DFT results

Q: What does strained cells' stresses (r2SCAN) give for Zn2GeSe4 (I-42m) (temperature: 900, bands: hse06, carriers: electrons, doping: 19)?
A: The longitudinal modulus, as AMSET was given it is 72 GPa.

Task: estimate the strained cells' stresses (r2SCAN) result for Mo2Ba3O9 (R-3c) (temperature: 900, bands: hse06, carriers: electrons, doping: 19).
Answer: longitudinal modulus, as AMSET was given it 113 GPa

Task: estimate the strained cells' stresses (r2SCAN+rVV10) result for Hg2MgSe2S (Cmc21).
Answer: longitudinal modulus, as AMSET was given it 74 GPa

Task: estimate the strained cells' stresses (r2SCAN) result for ZnSb2 (Pna21) (temperature: 900, bands: hse06, carriers: electrons, doping: 19).
Answer: longitudinal modulus, as AMSET was given it 77 GPa